Computed values

Compound	Symmetry	System	Theory	Remark	Result
Cs2FeCrC6N6	Fm-3m	-	DFT-HSE06	-	computed energy band gap 1.76 eV
CoFeCrYC	Pmmm	-	PET-OMat-S (machine-learned potential)	without LO-TO splitting	highest optical phonon frequency at Γ 569 cm^-1
C18H20CoN4O6	P-1	-	r2SCAN+rVV10	-	average net Bader charge per N atom -1.33 e; average net Bader charge per H atom 0.23 e; average net Bader charge per Co atom 1.41 e; average net Bader charge per C atom 0.39 e; average net Bader charge per O atom -1.27 e
PtLiBa	P4/nmm	-	DFT-r2SCAN	-	ΔHf -0.64 eV/atom
CoHf2Si2	C2/m	-	DFT-r2SCAN	-	computed band gap including spin-orbit coupling 0.00 eV
SnSiP3	Pnma	-	DFT-r2SCAN	-	interband ε2 averaged over 800–2500 nm 7.8
Sn6InNi4	I-42m	-	DFT-r2SCAN	-	modulus of the indium nuclear quadrupole coupling e²Qq/h 77.6 MHz; maximum indium nuclear quadrupole resonance (NQR) frequency 12.9 MHz
B-type Sc2O3	C2/m	+1.5% uniaxial strain along [001], other dimensions held	r2SCAN+rVV10	-	elastic strain energy 2.880 meV atom⁻¹; longitudinal stress in uniaxial tension (+) or compression (−) 5.503 GPa
hexagonal BaAg5(10-10) on top of tetragonal BaTiO3(210)	-	-	r2SCAN+rVV10 with HSE06 band edges	this method failed a lab check: a barrier's change between two metals on one substrate	electron injection barrier 0.0503 eV; hole injection barrier 3.23 eV
In2La5Se2	Cmce	-	r2SCAN+rVV10	-	La 5d PDOS at EF (states/eV/La atom) 1.17; La 4f PDOS at EF (states/eV/La atom) 0.10; In 5s PDOS at EF (states/eV/In atom) 0.012; In 5p PDOS at EF (states/eV/In atom) 0.34; Se 4p PDOS at EF (states/eV/Se atom) 0.054
Ta4CoC2	Cmcm	(130) surface	DFT-r2SCAN	-	E_ads(O) from r2SCAN -2.726 eV
Ag2Sr2Ge	C2/m	-	DFT-r2SCAN	-	Bader volume averaged over Sr sites 22.0 Å3; Bader volume averaged over Ag sites 33.5 Å3; Bader volume averaged over Ge sites 32.4 Å3
IrCuSr3O6 (11-1) surface	C2/c	terminated by Sr over Sr and 2 O, from the bulk band edges	DFT-HSE06	-	E_vac − E_VBM 3.07 eV
RhNi3Rb2F12	R-3m	-	DFT-HSE06	-	maximum absolute site-projected moment within Ni spheres 1.58 μB
CsTa(AsO4)2	C2/m	-	r2SCAN shifted to the HSE06 gap	-	index of refraction along b at a wavelength of 589 nm 1.72; refractive index n along [100] at λ = 589 nm 1.74; RI (λ = 589 nm, ⊥ ab plane) 1.76
RuHgRbBr6	P312	-	r2SCAN+rVV10	-	rubidium electric field gradient (Vzz) -2.97 ×10²¹ V/m²; modulus of the rubidium nuclear quadrupole coupling e²Qq/h 9.60 MHz; maximum rubidium nuclear quadrupole resonance (NQR) frequency 4.80 MHz
Nb2RhZn	P4/mmm	-	DFT-r2SCAN	-	ε2^inter(0.5 eV) 96; ε2^inter(0.75 eV) 70; ε2^inter(1 eV) 46; ε2^inter(1.25 eV) 42; ε2^inter(1.5 eV) 35; ε2^inter(2 eV) 20
AlPd2Mg8	C2/m	-	DFT-r2SCAN	-	modulus of the aluminum nuclear quadrupole coupling e²Qq/h 3.44 MHz; maximum aluminum nuclear quadrupole resonance (NQR) frequency 1.03 MHz
Ti7P4	C2/m	-	DFT-r2SCAN	-	N(EF) 0.64 per eV per atom
WVC	P3m1	-	DFT-r2SCAN	-	D(EF) with spin-orbit interaction 0.46 per eV per atom; cohesion energy calculated with SO coupling 6.94 eV/atom
KBSe4	C2/c	-	r2SCAN+rVV10	-	energy above hull (E_hull) 48 meV atom⁻¹; E_coh 3.51 eV/atom; density 3.69 g/cc
CsK2ZrCl8	P2/m	-	r2SCAN+rVV10	-	Zr–Cl nearest-neighbor distance 2.47 Å; Cl–Cl nearest-neighbor distance 2.70 Å; K–Cl nearest-neighbor distance 3.05 Å; Cs–Cl nearest-neighbor distance 3.60 Å
CsLuSeTe	R3m	-	PET-MAD-S 1.6 (machine-learned potential)	-	frequency of the lowest Γ-point optical mode (negative values denote imaginary frequencies) 51.04 cm^-1; lattice thermal conductivity at room temperature, averaged over x, y and z 1.927 W/mK; lattice contribution to the thermal conductivity normal to the c axis at room temperature 2.321 W/mK; κL,c(300 K) 1.138 W/mK; mean κ_lat of the monoisotopic crystal at room temperature 1.942 W/mK
VBa3O5 (110) surface	I4/mcm	-	r2SCAN+U+rVV10	may be polar	surface energy σ 0.84 J/m²
diphosphorus triselenide (P2Se3)	C2/m	-	PBEsol+D3(BJ)	doubtful: it includes the strain energy of another functional's geometry	ΔHf 0.05 eV/atom
Zn4H2SCl4	P3m1	-	DFT-HSE06	-	total magnetic moment per atom 0.00 μB per atom
ordered Sr0.5Ca1.5Cu	C2/m	-	DFT-r2SCAN	-	intraband plasma frequency 3.23 eV; √⟨v_F²⟩ 4.24 ×10⁵ m/s; interconnect figure of merit ρλ 21.4 ×10⁻¹⁶ Ω m²; minimum plasma frequency 2.91 eV; Drude plasma energy (maximum over directions) 3.50 eV; resistivity scaling figure of merit ρλ for the best axis 18.6 ×10⁻¹⁶ Ω m²
Sr4As2O	I4/mmm	La on Sr's site, site 4c at 0 0.5 0, in the growth that favours it most	r2SCAN+rVV10 with HSE06 band edges	-	defect formation energy at mid-gap -0.46 eV
Sc8RuZn2	C2/m	-	DFT-r2SCAN	-	Curie–Weiss temperature 104 K
AuYTe2	Cm	-	r2SCAN+rVV10	-	energy above hull (E_hull) 43 meV atom⁻¹; E_coh 4.32 eV/atom; density 7.53 g/cc; energy of formation including the spin-orbit interaction -1.026 eV/atom
ScCl3·6H2O	P21/c	-	r2SCAN+rVV10 shifted to the HSE06 gap	-	absorption threshold for vertical transitions at α = 1 μm⁻¹ 6.22 eV; computed energy difference ΔE (absorption onset minus band gap) 0.01 eV; absorption threshold for vertical transitions at α = 10 μm⁻¹ 6.25 eV; linear absorption coefficient (direct transitions, 589 nm) 0.00 per μm; η_max of an ideal 0.5 μm thick solar cell (direct transitions only) 0.0 %
CuBaS3	P21	-	r2SCAN+rVV10	-	S–S nearest-neighbor distance 2.07 Å; Cu–S nearest-neighbor distance 2.24 Å; Ba–S nearest-neighbor distance 3.14 Å